| Crystal | Symmetry | Functional | Result |
|---|---|---|---|
| BiGaCr2S6 | #11 | r²SCAN | antiferromagnetic-to-paramagnetic transition temperature 98 K; magnetic transition temperature (MFA) 199 K; Θ_CW 166 K; width of the magnon spectrum 59 meV; max. magnon speed 2.1 km s⁻¹; lowest magnon velocity 0.90 km s⁻¹ |
| MnTaMoO6 | #102 | r²SCAN | antiferromagnetic-to-paramagnetic transition temperature 208 K; magnetic transition temperature (MFA) 314 K; width of the magnon spectrum 182 meV; max. magnon speed 11 km s⁻¹; lowest magnon velocity 9.0 km s⁻¹ |
| Pb2Mo(PO4)(P2O7) | #14 | r2SCAN+U | antiferromagnetic-to-paramagnetic transition temperature 5.4 K; magnetic transition temperature (MFA) 9.0 K; Θ_CW 0.93 K; width of the magnon spectrum 2.3 meV; max. magnon speed 0.67 km s⁻¹; lowest magnon velocity 0.31 km s⁻¹ |
| C2H12Fe2N2O10P2 | #14 | r2SCAN+U+rVV10 | antiferromagnetic-to-paramagnetic transition temperature 23 K; magnetic transition temperature (MFA) 59 K; Θ_CW -64 K; width of the magnon spectrum 6.1 meV; max. magnon speed 2.7 km s⁻¹ |
| Rb2Mo(IO3)6 | #148 | r²SCAN | antiferromagnetic-to-paramagnetic transition temperature 20 K; magnetic transition temperature (MFA) 28 K; Θ_CW -28 K; width of the magnon spectrum 7.3 meV; max. magnon speed 5.2 km s⁻¹; lowest magnon velocity 4.2 km s⁻¹ |
| MnZrF6 | #148 | r2SCAN+U | antiferromagnetic-to-paramagnetic transition temperature 2.1 K; magnetic transition temperature (MFA) 2.7 K; Θ_CW -4.2 K; width of the magnon spectrum 0.36 meV; max. magnon speed 0.26 km s⁻¹; lowest magnon velocity 0.20 km s⁻¹ |
| NaGdTe4 | #125 | r2SCAN+rVV10 | antiferromagnetic-to-paramagnetic transition temperature 3.4 K; magnetic transition temperature (MFA) 8.4 K; Θ_CW -17 K; width of the magnon spectrum 0.94 meV; max. magnon speed 0.68 km s⁻¹ |
| RbNaFe2Br8 | #12 | r2SCAN+U+rVV10 | antiferromagnetic-to-paramagnetic transition temperature 5.4 K; magnetic transition temperature (MFA) 16 K; Θ_CW -20 K; width of the magnon spectrum 1.9 meV; max. magnon speed 1.6 km s⁻¹ |
| double perovskite Gd2ZnTiO6 | - | r²SCAN | antiferromagnetic-to-paramagnetic transition temperature 4.7 K; magnetic transition temperature (MFA) 6.6 K; Θ_CW -6.3 K; width of the magnon spectrum 0.52 meV; max. magnon speed 0.17 km s⁻¹ |
| PbTcF6 | #12 | r²SCAN | antiferromagnetic-to-paramagnetic transition temperature 2.3 K; magnetic transition temperature (MFA) 3.0 K; Θ_CW -3.9 K; width of the magnon spectrum 0.59 meV; max. magnon speed 0.46 km s⁻¹; lowest magnon velocity 0.23 km s⁻¹ |